First-principles data

| crystal | symmetry | functional | result |
|---|---|---|---|
| CdSiP2 | I-42d | B3LYP | unit-cell volume (Z = 4) 353.0 Å³ |
| orthorhombic Ag2Cs12S5 | Imm2, No. 44 | PBE | unit cell volume 2028 Å³; number of atoms in the cell 38 |
| trigonal In3Pd2 | P-3m1, No. 164 | optB86b-vdW | unit cell volume (Z = 1) 100.6 Å³ |
| rhombohedral CuAs2PtO6 | R3, No. 146 | MACE-MPA-0 (machine-learned potential) | volume of the conventional unit cell (hexagonal axes, Z = 3) 410.3 Å³; volume per atom 13.68 Å³ |
| hexagonal SnPdZr | P6_3/mmc, No. 194 | LDA | unit cell volume 109.4 Å³; number of formula units Z 2 |
| BaPt2P | I41/amd | r2SCAN+rVV10 | unit cell volume (16 atoms) 413.4 Å³; volume per atom 25.84 Å³ |
| cubic Os3Si4As3 | Im-3m, No. 229 | r2SCAN+rVV10 | volume of the unit cell 619.2 Å³; number of formula units Z 4 |
| orthorhombic In2NaBr3 | Immm, No. 71 | LAK | unit cell volume 416.0 Å³; number of formula units Z 2 |
| GaAlNP | P3m1 | PBEsol | cell volume (4 atoms) 60.12 Å³; volume per atom 15.03 Å³ |
| rhombohedral Ga2Se2Te | R-3m, No. 166 | PBE+D3(BJ) | unit cell volume (hexagonal axes) 346.8 Å³; number of atoms in the cell 15 |
| trigonal LuBaCsI6 | P-31c, No. 163 | PBE | volume of the conventional unit cell (18 atoms) 1033 Å³; volume per atom 57.39 Å³ |
| orthorhombic Ag5Cr | Cmmm, No. 65 | r2SCAN | unit cell volume (12 atoms) 206.3 Å³; volume per atom 17.19 Å³ |
| tetragonal AuCuLaGe2 | I-4m2, No. 119 | r2SCAN+rVV10+SOC | volume of the conventional unit cell 192.1 Å³; number of formula units Z 2; volume per atom 19.21 Å³ |
| Tl3AgAl2F10 | Pmm2 | vdW-DF3-opt1 | unit-cell volume 287.4 Å³; number of atoms in the cell 16 |
| hexagonal In | P6/mmm, No. 191 | PBEsol | cell volume V 76.82 Å³; number of atoms in the cell 3; volume per atom 25.61 Å³ |
| tetragonal ZnF2 | P4_2/nmc, No. 137 | rev-vdW-DF2 | conventional cell volume (Z = 2) 69.30 Å³ |
| SrCaSn2O6 | Pmc21 | r2SCAN+rVV10 | unit cell volume 255.0 Å³; number of formula units Z 2 |
| tetragonal InAgI2 | I4/mcm, No. 140 | PBEsol | volume of the unit cell (16 atoms) 500.5 Å³; volume per atom 31.28 Å³ |
| chalcopyrite SnZnAs2 | - | MS2 | volume of the unit cell 403.4 Å³; number of atoms in the cell 16 |
| monoclinic PuRb2S3 | C2/m, No. 12 | r2SCAN+rVV10 | volume of the unit cell (24 atoms) 706.6 Å³ |
| In3GaAs4 | P3m1 | PET-OMAD-S (machine-learned potential) | unit-cell volume 215.3 Å³; number of atoms in the cell 8; volume per atom 26.91 Å³ |
| tetragonal GaCuLi2P2 | P-4m2, No. 115 | r2SCAN+rVV10 | cell volume V 88.20 Å³; number of formula units Z 1; volume per atom 14.70 Å³ |
| orthorhombic CuIrNi2 | Cmmm, No. 65 | r2SCAN | unit-cell volume (8 atoms) 94.56 Å³; volume per atom 11.82 Å³ |
| tetragonal TiCa2GeN4 | I-4, No. 82 | LDA | unit cell volume 212.2 Å³; number of atoms in the cell 16 |
| PdNiO2 | R-3m | MACE-MPA-0 (machine-learned potential) | unit cell volume (hexagonal axes) 137.2 Å³; number of atoms in the cell 12; volume per atom 11.43 Å³ |
| CdI2-type GeI2 | - | r2SCAN+rVV10 | unit cell volume (3 atoms) 106.5 Å³ |
| CuIn2Sb2 | P21/c | r2SCAN | unit cell volume (Z = 2) 243.8 Å³ |
| HfAuZn2 | Immm | PBEsol | unit cell volume (Z = 2) 127.5 Å³; volume per atom 15.93 Å³ |
| tetragonal AlFe4Hf5 | P4/mmm, No. 123 | LDA | unit-cell volume 150.9 Å³; number of atoms in the cell 10; volume per atom 15.09 Å³ |
| cubic Cu2Ta4N | Fd-3m, No. 227 | r2SCAN | unit cell volume 1566 Å³; number of atoms in the cell 112 |
| orthorhombic PbRh5CoMo | Pmmm, No. 47 | PBEsol | unit cell volume 113.9 Å³; number of formula units Z 1 |
| rhombohedral SbF3 | R-3, No. 148 | HSE06+D3 | unit cell volume (hexagonal axes) 411.1 Å³; number of formula units Z 6; volume per atom 17.13 Å³ |